We ran r²SCAN on hexagonal Sn2NiSc6 in P-62m and found that its formation energy relative to the convex hull is 15 meV per atom, its E_coh is 4.48 eV atom⁻¹, its total density of states (TDOS) at EF is 0.66 per eV per atom, its unrenormalized Sommerfeld coefficient γ0 is 14.04 mJ/(mol K²), its theoretical density is 4.74 g cm⁻³ and its DFT+SOC formation energy is -0.552 eV atom⁻¹.
We ran r²SCAN+U on Cu3SnF8 in C222 and found that its formation energy relative to the convex hull is 142 meV per atom, its total density of states (TDOS) at EF is 0.33 per eV per atom, its unrenormalized Sommerfeld coefficient γ0 is 9.2 mJ/(mol K²), its theoretical density is 4.35 g cm⁻³ and its DFT+SOC formation energy is -1.932 eV atom⁻¹.
We ran r²SCAN on hexagonal Au2Ag3Pd in P6/mmm and found that its formation energy relative to the convex hull is 93 meV per atom, its E_coh is 3.27 eV atom⁻¹, its total density of states (TDOS) at EF is 0.28 per eV per atom, its unrenormalized Sommerfeld coefficient γ0 is 4.02 mJ/(mol K²), its theoretical density is 13.29 g cm⁻³ and its DFT+SOC formation energy is -0.011 eV atom⁻¹.
When rhombohedral Zn6IrRhBa2 in R-3m is calculated with r²SCAN, the formation energy relative to the convex hull is 0.0 meV per atom, the E_coh is 2.95 eV atom⁻¹, the total density of states (TDOS) at EF is 0.47 per eV per atom, the unrenormalized Sommerfeld coefficient γ0 is 11.1 mJ/(mol K²), the theoretical density is 7.18 g cm⁻³ and the DFT+SOC formation energy is -0.402 eV atom⁻¹.
When monoclinic Rh2CoGe4 in C2/m is calculated with r²SCAN, the formation energy relative to the convex hull is 65 meV per atom, the E_coh is 4.73 eV atom⁻¹, the total density of states (TDOS) at EF is 0.36 per eV per atom, the unrenormalized Sommerfeld coefficient γ0 is 5.95 mJ/(mol K²) and the theoretical density is 8.21 g cm⁻³.
When MnRhO4 in P21/c is calculated with r²SCAN+U, the formation energy relative to the convex hull is 21 meV per atom, the total density of states (TDOS) at EF is 0.11 per eV per atom, the unrenormalized Sommerfeld coefficient γ0 is 1.62 mJ/(mol K²) and the theoretical density is 6.24 g cm⁻³.
We ran r²SCAN on Sr5Ca2Sn3N2 in Cmmm and found that its formation energy relative to the convex hull is 27 meV per atom, its E_coh is 3.53 eV atom⁻¹, its total density of states (TDOS) at EF is 0.15 per eV per atom, its unrenormalized Sommerfeld coefficient γ0 is 4.1 mJ/(mol K²), its theoretical density is 4.49 g cm⁻³ and its DFT+SOC formation energy is -0.826 eV atom⁻¹.
We ran r²SCAN on BaMgRu2Ge2 in P4mm and found that its formation energy relative to the convex hull is 69 meV per atom, its E_coh is 4.43 eV atom⁻¹, its total density of states (TDOS) at EF is 0.51 per eV per atom, its unrenormalized Sommerfeld coefficient γ0 is 7.20 mJ/(mol K²) and its theoretical density is 6.40 g cm⁻³.
When CsCl-type lead monotelluride (PbTe) is calculated with r²SCAN+rVV10, the formation energy relative to the convex hull is 253 meV per atom, the E_coh is 3.04 eV atom⁻¹, the total density of states (TDOS) at EF is 0.58 per eV per atom, the unrenormalized Sommerfeld coefficient γ0 is 2.74 mJ/(mol K²), the theoretical density is 8.95 g cm⁻³ and the DFT+SOC formation energy is -0.165 eV atom⁻¹. Measurements on PbTe (Fm-3m) find a cohesive energy of 465 kJ/mol (heats of formation), a density of 8.16 g/cm³ (given as specific gravity) and a formation enthalpy of -70.3 kJ/mol.
When orthorhombic Cu2NiCa2 in Immm is calculated with r²SCAN, the formation energy relative to the convex hull is 28 meV per atom, the E_coh is 3.41 eV atom⁻¹, the total density of states (TDOS) at EF is 0.51 per eV per atom, the unrenormalized Sommerfeld coefficient γ0 is 6.00 mJ/(mol K²) and the theoretical density is 4.62 g cm⁻³.
When rhombohedral RhNi2La in R-3m is calculated with r²SCAN, the formation energy relative to the convex hull is 89 meV per atom, the E_coh is 5.02 eV atom⁻¹, the total density of states (TDOS) at EF is 0.56 per eV per atom, the unrenormalized Sommerfeld coefficient γ0 is 5.28 mJ/(mol K²) and the theoretical density is 8.19 g cm⁻³.
We ran r²SCAN on orthorhombic Al3AgLa2 in Fmmm and found that its formation energy relative to the convex hull is 42 meV per atom, its E_coh is 4.03 eV atom⁻¹, its total density of states (TDOS) at EF is 0.76 per eV per atom, its unrenormalized Sommerfeld coefficient γ0 is 10.74 mJ/(mol K²) and its theoretical density is 5.14 g cm⁻³.
When tetragonal Ni2FeCr in I-4m2 is calculated with r²SCAN, the formation energy relative to the convex hull is 103 meV per atom, the E_coh is 4.35 eV atom⁻¹, the total density of states (TDOS) at EF is 0.73 per eV per atom, the unrenormalized Sommerfeld coefficient γ0 is 6.84 mJ/(mol K²) and the theoretical density is 8.18 g cm⁻³.
When monoclinic V3O2Te4 in C2/m is calculated with r²SCAN+rVV10, the formation energy relative to the convex hull is 201 meV per atom, the E_coh is 4.49 eV atom⁻¹, the total density of states (TDOS) at EF is 0.48 per eV per atom, the unrenormalized Sommerfeld coefficient γ0 is 10.26 mJ/(mol K²), the theoretical density is 5.42 g cm⁻³ and the DFT+SOC formation energy is -1.101 eV atom⁻¹.
When LaRh4O8 in R-3m is calculated with r²SCAN, the formation energy relative to the convex hull is 60 meV per atom, the E_coh is 5.15 eV atom⁻¹, the total density of states (TDOS) at EF is 0.12 per eV per atom, the unrenormalized Sommerfeld coefficient γ0 is 3.8 mJ/(mol K²) and the theoretical density is 6.32 g cm⁻³.
When cubic Sn4Na15 in I-43d is calculated with r²SCAN, the formation energy relative to the convex hull is 0.0 meV per atom, the E_coh is 1.75 eV atom⁻¹, the total density of states (TDOS) at EF is 0.57 per eV per atom, the unrenormalized Sommerfeld coefficient γ0 is 25.5 mJ/(mol K²), the theoretical density is 2.44 g cm⁻³ and the DFT+SOC formation energy is -0.216 eV atom⁻¹.
When stannite-type SnHgCu2Se4 is calculated with r²SCAN, the formation energy relative to the convex hull is 0.0 meV per atom, the E_coh is 3.04 eV atom⁻¹, the total density of states (TDOS) at EF is 0.008 per eV per atom, the unrenormalized Sommerfeld coefficient γ0 is 0.16 mJ/(mol K²), the theoretical density is 6.41 g cm⁻³ and the DFT+SOC formation energy is -0.335 eV atom⁻¹. In the lab, SnHgCu2Se4 (I-42m) shows a density of 6.514 g/cm³ (tetragonal, calculated from lattice parameters, X-ray).
We ran r²SCAN on YScNiRu in F-43m and found that its formation energy relative to the convex hull is 54 meV per atom, its E_coh is 5.20 eV atom⁻¹, its total density of states (TDOS) at EF is 0.34 per eV per atom, its unrenormalized Sommerfeld coefficient γ0 is 3.16 mJ/(mol K²) and its theoretical density is 6.89 g cm⁻³.
We ran r²SCAN on V6Fe7 in R-3m and found that its formation energy relative to the convex hull is 126 meV per atom, its E_coh is 4.66 eV atom⁻¹, its total density of states (TDOS) at EF is 0.86 per eV per atom, its unrenormalized Sommerfeld coefficient γ0 is 26.3 mJ/(mol K²) and its theoretical density is 7.22 g cm⁻³.
We ran r²SCAN on tetragonal Zn3AgRh2 in P4/mmm and found that its formation energy relative to the convex hull is 20 meV per atom, its E_coh is 3.38 eV atom⁻¹, its total density of states (TDOS) at EF is 0.24 per eV per atom, its unrenormalized Sommerfeld coefficient γ0 is 3.30 mJ/(mol K²) and its theoretical density is 10.08 g cm⁻³.
When rhombohedral Ni3Ge2S2 in R-3m is calculated with r²SCAN, the formation energy relative to the convex hull is 141 meV per atom, the E_coh is 4.20 eV atom⁻¹, the total density of states (TDOS) at EF is 0.59 per eV per atom, the unrenormalized Sommerfeld coefficient γ0 is 9.73 mJ/(mol K²) and the theoretical density is 6.30 g cm⁻³.
We ran r²SCAN+rVV10 on monoclinic ZrPb2K3S6 in C2/m and found that its formation energy relative to the convex hull is 5 meV per atom, its E_coh is 4.06 eV atom⁻¹, its total density of states (TDOS) at EF is 0.39 per eV per atom, its unrenormalized Sommerfeld coefficient γ0 is 11.2 mJ/(mol K²), its theoretical density is 4.36 g cm⁻³ and its DFT+SOC formation energy is -1.239 eV atom⁻¹.
When La2Pt4ZnGe3 in P-4m2 is calculated with r²SCAN, the formation energy relative to the convex hull is 0.0 meV per atom, the E_coh is 5.39 eV atom⁻¹, the total density of states (TDOS) at EF is 0.49 per eV per atom, the unrenormalized Sommerfeld coefficient γ0 is 11.5 mJ/(mol K²), the theoretical density is 11.49 g cm⁻³ and the DFT+SOC formation energy is -0.997 eV atom⁻¹.
We ran r²SCAN+rVV10 on hexagonal In6PdSb2 in P-62m and found that its formation energy relative to the convex hull is 123 meV per atom, its E_coh is 3.02 eV atom⁻¹, its total density of states (TDOS) at EF is 0.36 per eV per atom, its unrenormalized Sommerfeld coefficient γ0 is 7.56 mJ/(mol K²), its theoretical density is 7.66 g cm⁻³ and its DFT+SOC formation energy is -0.135 eV atom⁻¹.